At the r²SCAN level, Ti2Be17 in R-3m, rhombohedral (spin-orbit: if heavy) shows an Allen–Dynes logarithmic average frequency of 45.0 meV and a product λ⟨ω²⟩ of EPC constant and mean square phonon frequency in r2SCAN, with any SOC correction of 786 meV².